r²SCAN gives AlRh$_{5}$Hf$_{2}$ (Pbam) an optical dielectric constant (real part, 633 nm) of 14 and an Im(ε) at 633 nm of 23.
r²SCAN gives SnGaAu$_{5}$ (P4/mmm) an optical dielectric constant (real part, 633 nm) of -20 and an Im(ε) at 633 nm of 11.
r²SCAN predicts that Ni$_{9}$MnV$_{2}$ (P4/mmm) has an optical dielectric constant (real part, 633 nm) of -3.7 and an Im(ε) at 633 nm of 46.
r²SCAN gives SnRh$_{4}$La$_{2}$P$_{3}$ (P$\bar{4}$m2) an optical dielectric constant (real part, 633 nm) of 2.3 and an Im(ε) at 633 nm of 16.
r2SCAN+rVV10 predicts that BaAg3Sb2 (P-3m1) has an optical dielectric constant (real part, 633 nm) of 9.1 and an Im(ε) at 633 nm of 8.4.
r²SCAN predicts that La3YS4 (C2/m) has an optical dielectric constant (real part, 633 nm) of -3.7 and an Im(ε) at 633 nm of 2.2.
r²SCAN predicts that CaMg4 (I4/m) has an optical dielectric constant (real part, 633 nm) of -21 and an Im(ε) at 633 nm of 10.
r²SCAN predicts that Ga$_{5}$ZrSc$_{4}$ (P4/mmm) has an optical dielectric constant (real part, 633 nm) of 5.0 and an Im(ε) at 633 nm of 18.
r²SCAN predicts that Mn$_{3}$SiC (Cmcm) has an optical dielectric constant (real part, 633 nm) of 3.0 and an Im(ε) at 633 nm of 19.
r²SCAN gives Ca3Pt2Au (Cmmm) an optical dielectric constant (real part, 633 nm) of -16 and an Im(ε) at 633 nm of 16.
r²SCAN predicts that Sn$_{2}$Pd$_{3}$As (Cmc2$_{1}$) has an optical dielectric constant (real part, 633 nm) of -3.7 and an Im(ε) at 633 nm of 21.
r²SCAN gives Sn$_{2}$In$_{2}$BaLi$_{2}$ (R$\bar{3}$m) an optical dielectric constant (real part, 633 nm) of 8.8 and an Im(ε) at 633 nm of 27.
r²SCAN gives Ga$_{2}$ZnAu$_{2}$La (P$\bar{3}$m1) an optical dielectric constant (real part, 633 nm) of -1.4 and an Im(ε) at 633 nm of 17.
r²SCAN gives Zn$_{2}$AuHf (P4/mmm) an optical dielectric constant (real part, 633 nm) of -7.9 and an Im(ε) at 633 nm of 9.7.
r²SCAN gives ordered Ba$_{0.5}$Ca$_{0.5}$Si (Amm2) an optical dielectric constant (real part, 633 nm) of 11 and an Im(ε) at 633 nm of 10.
r²SCAN predicts that NiMoP$_{2}$ (Pnma) has an optical dielectric constant (real part, 633 nm) of 11 and an Im(ε) at 633 nm of 21.
r²SCAN predicts that Ga$_{7}$Au$_{2}$Ca$_{3}$ (R$\bar{3}$m) has an optical dielectric constant (real part, 633 nm) of -13 and an Im(ε) at 633 nm of 23.
r²SCAN gives CaCuSb (P63/mmc) an optical dielectric constant (real part, 633 nm) of 23 and an Im(ε) at 633 nm of 25.
r²SCAN predicts that GaZn (C2/m) has an optical dielectric constant (real part, 633 nm) of -28 and an Im(ε) at 633 nm of 38.
r²SCAN predicts that In$_{2}$RhMg$_{2}$ (Ibam) has an optical dielectric constant (real part, 633 nm) of -10 and an Im(ε) at 633 nm of 17.
r²SCAN gives In$_{2}$Ag$_{2}$Sc$_{2}$La (R$\bar{3}$m) an optical dielectric constant (real part, 633 nm) of 1.5 and an Im(ε) at 633 nm of 19.
r²SCAN predicts that Ga$_{2}$IrCa$_{2}$ (C2/m) has an optical dielectric constant (real part, 633 nm) of -0.87 and an Im(ε) at 633 nm of 16.
r²SCAN gives Ir$_{6}$WNb (P4/mmm) an optical dielectric constant (real part, 633 nm) of 20 and an Im(ε) at 633 nm of 45.
r²SCAN predicts that ScLaP (P4/nmm) has an optical dielectric constant (real part, 633 nm) of 3.6 and an Im(ε) at 633 nm of 11.
r²SCAN predicts that InPdRhLa (P$\bar{6}$m2) has an optical dielectric constant (real part, 633 nm) of -1.4 and an Im(ε) at 633 nm of 14.
r²SCAN predicts that Ba2IrAuC (P4/mmm) has an optical dielectric constant (real part, 633 nm) of -0.36 and an Im(ε) at 633 nm of 11.
r²SCAN predicts that Sn$_{4}$IrRh$_{3}$Ca$_{2}$ (P$\bar{4}$m2) has an optical dielectric constant (real part, 633 nm) of -7.2 and an Im(ε) at 633 nm of 12.
r²SCAN predicts that Pt6Bi2P (C2/m) has an optical dielectric constant (real part, 633 nm) of 2.2 and an Im(ε) at 633 nm of 25.
r²SCAN gives AlAuZr$_{2}$ (P4/mmm) an optical dielectric constant (real part, 633 nm) of -1.5 and an Im(ε) at 633 nm of 21.
r²SCAN gives Au6Ga2Sb (C2/m) an optical dielectric constant (real part, 633 nm) of -23 and an Im(ε) at 633 nm of 22.
r²SCAN predicts that Al$_{2}$Sc (P6$_{3}$/mmc) has an optical dielectric constant (real part, 633 nm) of -1.1 and an Im(ε) at 633 nm of 32.
r²SCAN gives Mg2ZrZn9 (R-3m) an optical dielectric constant (real part, 633 nm) of 2.9 and an Im(ε) at 633 nm of 28.